First-principles data

C8H18S2Te (C2/c) by r2SCAN+rVV10 → mean atoms-in-molecules (AIM) charge on C -0.01 e, mean atoms-in-molecules (AIM) charge on H 0.02 e, mean atoms-in-molecules (AIM) charge on Te 0.57 e, mean atoms-in-molecules (AIM) charge on S -0.38 e
C16H13FO3S (P-1) by r2SCAN+rVV10 → mean atoms-in-molecules (AIM) charge on C 0.06 e, mean atoms-in-molecules (AIM) charge on H 0.07 e, mean atoms-in-molecules (AIM) charge on O -1.30 e, mean atoms-in-molecules (AIM) charge on S 2.71 e, mean atoms-in-molecules (AIM) charge on F -0.69 e
Fe2Sr3O6 (R-3c) by r2SCAN+U → mean atoms-in-molecules (AIM) charge on Sr 1.58 e, mean atoms-in-molecules (AIM) charge on Fe 1.81 e, mean atoms-in-molecules (AIM) charge on O -1.39 e
Rb4HgP2S8 (P-1) by r2SCAN+rVV10 → mean atoms-in-molecules (AIM) charge on Rb 0.83 e, mean atoms-in-molecules (AIM) charge on Hg 0.56 e, mean atoms-in-molecules (AIM) charge on P 1.63 e, mean atoms-in-molecules (AIM) charge on S -0.89 e
AuSr3N (Pm-3m) by r2SCAN+rVV10 → mean atoms-in-molecules (AIM) charge on Sr 1.31 e, mean atoms-in-molecules (AIM) charge on Au -1.91 e, mean atoms-in-molecules (AIM) charge on N -2.03 e
Al2Mg2BaN4 (Cm) by r2SCAN → mean atoms-in-molecules (AIM) charge on Ba 1.36 e, mean atoms-in-molecules (AIM) charge on Mg 1.68 e, mean atoms-in-molecules (AIM) charge on Al 2.45 e, mean atoms-in-molecules (AIM) charge on N -2.40 e
SrF2 (Pnma) by r2SCAN → mean atoms-in-molecules (AIM) charge on Sr 1.71 e, mean atoms-in-molecules (AIM) charge on F -0.86 e
KZnBr3·2H2O (P21/c) by r2SCAN → mean atoms-in-molecules (AIM) charge on K 0.87 e, mean atoms-in-molecules (AIM) charge on Zn 1.10 e, mean atoms-in-molecules (AIM) charge on O -1.24 e, mean atoms-in-molecules (AIM) charge on H 0.62 e, mean atoms-in-molecules (AIM) charge on Br -0.66 e
C4H6O6Zn (P21/c) by r2SCAN+rVV10 → mean atoms-in-molecules (AIM) charge on Zn 1.43 e, mean atoms-in-molecules (AIM) charge on H 0.47 e, mean atoms-in-molecules (AIM) charge on C 0.84 e, mean atoms-in-molecules (AIM) charge on O -1.27 e
SnNi5Mn2 (Pbam) by r2SCAN → mean atoms-in-molecules (AIM) charge on Mn 0.66 e, mean atoms-in-molecules (AIM) charge on Ni -0.31 e, mean atoms-in-molecules (AIM) charge on Sn 0.23 e
ordered Cu2In0.5Ga0.5 (C2/m) by r2SCAN → mean atoms-in-molecules (AIM) charge on Cu -0.14 e, mean atoms-in-molecules (AIM) charge on In 0.39 e, mean atoms-in-molecules (AIM) charge on Ga 0.16 e
IrRh6Cr (P4/mmm) by r2SCAN → mean atoms-in-molecules (AIM) charge on Cr 1.01 e, mean atoms-in-molecules (AIM) charge on Rh -0.14 e, mean atoms-in-molecules (AIM) charge on Ir -0.16 e
Zr3Pt2 (P4/mbm) by r2SCAN → mean atoms-in-molecules (AIM) charge on Zr 1.39 e, mean atoms-in-molecules (AIM) charge on Pt -2.09 e
Np3URb3S8 (R-3m) by r2SCAN+rVV10 → mean atoms-in-molecules (AIM) charge on Rb 0.81 e, mean atoms-in-molecules (AIM) charge on U 2.08 e, mean atoms-in-molecules (AIM) charge on Np 1.90 e, mean atoms-in-molecules (AIM) charge on S -1.28 e
ordered AgAlSe0.5S1.5 (C2) by r2SCAN → mean atoms-in-molecules (AIM) charge on Ag 0.42 e, mean atoms-in-molecules (AIM) charge on Al 2.32 e, mean atoms-in-molecules (AIM) charge on Se -1.30 e, mean atoms-in-molecules (AIM) charge on S -1.40 e
AsSeS (P21) by r2SCAN+rVV10 → mean atoms-in-molecules (AIM) charge on As 0.75 e, mean atoms-in-molecules (AIM) charge on Se -0.16 e, mean atoms-in-molecules (AIM) charge on S -0.59 e
C14H19NO (C2) by r2SCAN+rVV10 → mean atoms-in-molecules (AIM) charge on C 0.08 e, mean atoms-in-molecules (AIM) charge on H 0.07 e, mean atoms-in-molecules (AIM) charge on O -1.27 e, mean atoms-in-molecules (AIM) charge on N -1.33 e
Sn6AsSe3S2 (C2/m) by r2SCAN+rVV10 → mean atoms-in-molecules (AIM) charge on Sn 0.93 e, mean atoms-in-molecules (AIM) charge on As -0.89 e, mean atoms-in-molecules (AIM) charge on Se -0.88 e, mean atoms-in-molecules (AIM) charge on S -1.03 e
K3NpSe4 (P2/c) by r2SCAN+rVV10 → mean atoms-in-molecules (AIM) charge on K 0.80 e, mean atoms-in-molecules (AIM) charge on Np 1.87 e, mean atoms-in-molecules (AIM) charge on Se -1.07 e
U2O2Cl4F (Cmmm) by r2SCAN+U → mean atoms-in-molecules (AIM) charge on U 2.73 e, mean atoms-in-molecules (AIM) charge on O -1.11 e, mean atoms-in-molecules (AIM) charge on Cl -0.62 e, mean atoms-in-molecules (AIM) charge on F -0.75 e
ZnPtIrV (P4mm) by r2SCAN → mean atoms-in-molecules (AIM) charge on V 1.30 e, mean atoms-in-molecules (AIM) charge on Ir -0.97 e, mean atoms-in-molecules (AIM) charge on Pt -0.88 e, mean atoms-in-molecules (AIM) charge on Zn 0.54 e
C12H11N5O2S (Pc) by r2SCAN+rVV10 → mean atoms-in-molecules (AIM) charge on C 0.24 e, mean atoms-in-molecules (AIM) charge on H 0.20 e, mean atoms-in-molecules (AIM) charge on O -0.52 e, mean atoms-in-molecules (AIM) charge on N -0.81 e, mean atoms-in-molecules (AIM) charge on S -0.01 e
Al2Ru (Fddd) by r2SCAN → mean atoms-in-molecules (AIM) charge on Ru -3.52 e, mean atoms-in-molecules (AIM) charge on Al 1.76 e
Sn2Fe (I4/mcm) by r2SCAN → mean atoms-in-molecules (AIM) charge on Fe -0.04 e, mean atoms-in-molecules (AIM) charge on Sn 0.02 e